formula  space group  method  result
tetragonal TlScAg2S4  I-4, #82  PET-OMat-S (machine-learned potential)  unit cell volume (Z = 2) 406.6 Å³
Ga3ScO6  R-3  r²SCAN+D3(BJ)-ATM  unit cell volume (hexagonal axes) 626.9 Å³; number of atoms in the cell 60